Simulation summary

Calculations on a two-dimensional crystal of monoclinic BiSb$_3$Se$_3$Te$_3$ (Pm, monoclinic) (1 layer) with LDA (remark: doubtful) yield a conduction band minimum below the vacuum level of 4.47 eV.